DFT results

HSE06 hybrid DFT gives MgHgZn4Te6 (space group P3m1, no. 156) a volume of the conventional unit cell (Z = 1) of 369.3 Å³. DFT (PBEsol) predicts that CsLiB2C14 (space group Amm2) has a volume of the conventional unit cell of 430.6 Å³ and a number of formula units Z of 2. rigid-ion Morse (force field) gives MgSiO3 (space group C2/m, no. 12) a conventional cell volume of 189.9 Å³ and a number of atoms in the cell of 20. r2SCAN+rVV10 gives BaAuH (space group P4/nmm, no. 129) a unit cell volume of 141.5 Å³ and a number of formula units Z of 2. r2SCAN+U gives LiNi2SbO6 (space group R3) a volume of the conventional unit cell (hexagonal axes) of 299.4 Å³ and a number of atoms in the cell of 30. r2SCAN meta-GGA predicts that AcPaO4 (space group Pmmn, no. 59) has a unit-cell volume of 179.2 Å³ and a number of atoms in the cell of 12. MACE-MPA-0 (machine-learned potential) gives Co4Mn3WP4 (space group Pm) a volume of the unit cell of 137.1 Å³, a number of atoms in the cell of 12 and a volume per atom of 11.42 Å³. PBE+D3(BJ) gives aurivilliusite (Hg2OI) a unit cell volume of 824.8 Å³, a number of atoms in the cell of 32 and a volume per atom of 25.77 Å³.